DFT results

crystal  symmetry  method  remark  result
BaVOF$_4$  No. 43  r2SCAN+U  the magnetic order is undecided  net moment 1.00 μB/formula unit
Gd2Al2Si3O12  I41/acd  r2SCAN  the magnetic order is undecided  M$_{tot}$ per f.u. 0.00 μ_B
Cr$_6$Al$_2$GaC$_3$  No. 12  rev-vdW-DF2  another spin order may be lower  magnetic moment 4.08 μB per formula unit
Pd$_2$MoO$_6$  No. 136  r2SCAN  -  net magnetic moment 0.00 μB per formula unit
Mn$_4$Al$_4$Si$_3$Ge  No. 107  HSE06  another spin order may be lower  net magnetic moment 13.47 μB per formula unit
CrIr$_3$  No. 221  v2-sregTM  -  total spin moment 1.32 μB/formula unit
MgV$_2$O$_4$  No. 63  PBEsol  another spin order may be lower  total magnetic moment per formula unit 3.13 μB
rutile manganese difluoride  No. 136  HSE06  -  total spin moment per formula unit 0.00 μB
Ti$_2$Au$_3$Ag  No. 99  LDA  -  magnetic moment 0.00 μB/formula unit
NaN$_2$  No. 123  r2SCAN  -  total spin moment 0.00 μB per formula unit
joséite-A (Bi$_4$TeS$_2$)  -  r2SCAN+D4  -  total magnetic moment 0.00 μB per formula unit
Zr$_3$BiN  No. 63  r2SCAN  -  net magnetic moment 0.00 μB per formula unit
Th$_2$Al$_2$C$_3$  No. 58  r2SCAN  -  M$_{tot}$ per f.u. 0.00 μ_B
Rb$_2$KNpF$_8$  No. 119  r2SCAN+U  -  net moment 2.00 μB/formula unit
SmMo2Al4  I4/mmm  r2SCAN  4f moments left out  total magnetic moment 0.00 μB per formula unit
Cs$_2$PdP$_2$  No. 63  r2SCAN+rVV10  -  net magnetic moment 0.00 μB per formula unit